DFT results

## Th4LuLa2N7 (P1)
r²SCAN results
spectral width of the transparent region above the lowest plasmon frequency: 0.34 eV
hyperbolic bandwidth: 0.00 eV
chroma C*: 36
L*: 37
a* value: 33
b*: -15

## Hf2LuCaN4 (P2/m)
r²SCAN results
spectral width of the transparent region above the lowest plasmon frequency: 0.95 eV
hyperbolic bandwidth: 0.00 eV
chroma C*: 30
L*: 32
a* value: 3
b*: -30